First-principles data

Calculations on Pt2AuIn (I4/mmm) with r²SCAN yield a cell volume (Z = 2) of 135.0 Å³. Calculations on ZrCuGe2 (P4/nmm) with HSE yield a unit-cell volume of 131.8 Å³ and a number of formula units Z of 2.